1. ZnSe (F-43m), He migration by the interstitial mechanism, zinc-blende, charge 0: DFT-r2SCAN E_m (3D) 0.65 eV
2. La₂Ir₃AuGa₄ (#115): DFT-r2SCAN average Bader volume of La 20.9 Å3, average Bader volume of Ir 24.4 Å3, average Bader volume of Au 22.1 Å3, average Bader volume of Ga 14.0 Å3
3. Y₈FeIn₃ (#186): DFT-r2SCAN zz component of the Fe electric-field-gradient tensor in its principal axis system 7.45 ×10²¹ V/m², η_Q(Fe) 0.00, zz component of the In electric-field-gradient tensor in its principal axis system 4.97 ×10²¹ V/m², η_Q(In) 0.61, magnitude of C_Q(In) 92.7 MHz, position of the highest-frequency peak in the indium NQR spectrum 15.0 MHz
4. ErP (Fm-3m), dilute F solute on P's site: DFT-r2SCAN change in volume on solute incorporation -6.4 Å³ per solute atom
5. BaAl₂Ga₂O₇ (#176), at a pressure of 4.5 GPa: DFT-r2SCAN calculated E_g 4.9 eV
6. K17CuC18O18N18 (C2), (100) surface: DFT-r2SCAN surface energy per unit area 0.6 J m-2
7. Cs₄RhO₄ (#87): r2SCAN+rVV10 Rh–O nearest-neighbor distance 1.92 Å, Cs–O nearest-neighbor distance 2.83 Å
8. La₃Ni₂Pt₂Ge₄ (#71): DFT-r2SCAN ΔE_f -1.0 eV per atom
9. P₂S₇ (#14), holes in the valence band: HSE06 with spin–orbit coupling Seebeck coefficient at room temperature and a carrier concentration of 1e+18 cm⁻³ 605 uV/K, Seebeck coefficient at room temperature and a carrier concentration of 1e+19 cm⁻³ 407 uV/K, Seebeck coefficient at room temperature and a carrier concentration of 1e+20 cm⁻³ 213 uV/K, Seebeck coefficient at room temperature and a carrier concentration of 1e+21 cm⁻³ 37 uV/K
10. Hf₂Ti₃C₄ (#12): DFT-r2SCAN density of states at the Fermi level 0.25 per eV per atom
11. Y₂CrO₆ (#11): DFT-r2SCAN calculated density 4.51 g cm⁻³, atomization energy per atom 6.23 eV per atom
12. scheelite-type PbMoO₄: DFT-r2SCAN formation energy relative to the convex hull 0.0 meV per atom, atomization energy per atom 5.28 eV per atom, calculated density 6.79 g cm⁻³, energy of formation including the spin-orbit interaction -1.912 eV per atom; vs measured: density = 6.7 g/cm³ (tetragonal, 298 K), formation enthalpy = -1051.9 kJ/mol (wulfenite, 298.15 K)
13. Pt3Sn2Pb (R32): DFT-PBEsol softest optical mode frequency at q = 0 (negative if unstable) 53.62 cm-1
14. InBiCl₆ (#149): PET-MAD-S 1.6+D3(BJ) (machine-learned potential) (remark: without LO-TO splitting) highest-frequency Γ mode without LO–TO splitting 265 cm-1
15. Ca₄PtBiO (#107): r2SCAN+rVV10 plasma frequency 2.36 eV, √⟨v_F²⟩ 3.70 ×10⁵ m/s, ρ_0λ product 35.7 ×10⁻¹⁶ Ω m², smallest principal plasma frequency 1.02 eV, largest principal value of ω_p 2.80 eV, resistivity–mean free path product along the best axis 26.2 ×10⁻¹⁶ Ω m²
16. Cu₃Ag (#11): DFT-r2SCAN unscreened Drude plasma energy 8.49 eV, unscreened plasma energy (minimum over polarisation directions) 8.42 eV, quasi-static Q_LSPR (−ε_1/ε_2) at 633 nm 1.7, α_s (opaque sample) 18 %, daylight transmission at 10 nm thickness 44 %, hyperbolic bandwidth 0.00 eV